Calculated properties

[PET-OMat-S (machine-learned potential)] trigonal IrC₆N₆H₃ [P3̄1m]: B0 = 50 GPa
[r²SCAN] Sc5CuAu4 [P4/mmm]: B0 = 112 GPa
[r2SCAN+rVV10] Ag2SnTeSe2 [Cmc21]: B0 = 47 GPa
[r²SCAN] orthorhombic MnMg₉O₁₀ [Cmmm]: B0 = 165 GPa
[r2SCAN+U+rVV10] K4W2OCl10 [I4/mmm]: B0 = 20 GPa
[r2SCAN+rVV10] orthorhombic Pb₂Sb₂S₅ [Pnma]: B0 = 36 GPa
[r²SCAN] YRh3Ga2 [P6/mmm]: B0 = 162 GPa
[r²SCAN] hexagonal Au₂NiZr₆ [P6̄2m]: B0 = 122 GPa
[r2SCAN+rVV10] orthorhombic CuLaBaTe₃ [Cmcm]: B0 = 38 GPa
[r²SCAN] orthorhombic ZnMgLa₂Se₅ [Cmc2₁]: B0 = 65 GPa
[r²SCAN] Nb2GaSb3 [P-4m2]: B0 = 122 GPa
[r²SCAN] Y2W3O12 [Pba2]: B0 = 48 GPa
[r²SCAN] MoCr4 [I4/m]: B0 = 124 GPa
[r²SCAN] rhombohedral In₂Mg₂Ca₂Ba [R3̄m]: B0 = 28 GPa
[r²SCAN] Sr3CaSn4O12 [Pm]: B0 = 163 GPa
[r²SCAN] rhombohedral InZn₈Ca₃ [R3m]: B0 = 56 GPa
[MACE-MPA-0+D3(BJ) (machine-learned potential)] orthorhombic PtK₂IBr₃ [Amm2]: B0 = 13 GPa
[r²SCAN] La2MgNi4Si3 [P-4m2]: B0 = 115 GPa
[r²SCAN] monoclinic Cs₃Sn₂S₂O₈Cl₃ [C2/m]: B0 = 20 GPa
[r²SCAN] tetragonal Al₂Fe₄C [I4₁/amd]: B0 = 156 GPa
[GGA-PBEsol] tetragonal V₂TaHfGe₂ [P4mm]: B0 = 187 GPa
[r²SCAN] cubic GaCuNiTi [F4̄3m]: B0 = 169 GPa
[r2SCAN+rVV10] trigonal GaBiSe [P3m1]: B0 = 32 GPa
[r²SCAN] tetragonal Rh₂LaGe₂ [I4/mmm]: B0 = 125 GPa
[r²SCAN] trigonal CuAsF₆ [P3̄1c]: B0 = 23 GPa
[GGA-PBEsol] tetragonal Co₄Fe₅ [I4/mmm]: B0 = 219 GPa
[r²SCAN] hexagonal Cd₂Gd [P6/mmm]: B0 = 58 GPa
[r²SCAN] filled skutterudite Os₄CeAs₁₂: B0 = 145 GPa
[r2SCAN+rVV10] monoclinic Y₄SbTeSe₂ [P2/m]: B0 = 75 GPa
[r²SCAN] rhombohedral Zn₂Au₄MgCa [R3̄m]: B0 = 72 GPa
[r²SCAN] cubic Mg₂₄Tm₅ [I4̄3m]: B0 = 43 GPa
[r²SCAN] TaNbO4 [C2/m]: B0 = 188 GPa